When CrSeBr [Pmmn, no. 59] is calculated with r2SCAN+rVV10, the M_tot (monolayer) is 3 μB per formula unit, the monolayer thickness excluding van der Waals radii is 5.68 angstrom, the layer strain upon isolation from the bulk is -0.3 %, the bulk interlayer spacing is 7.79 angstrom and the closest interlayer contact distance is 3.78 angstrom.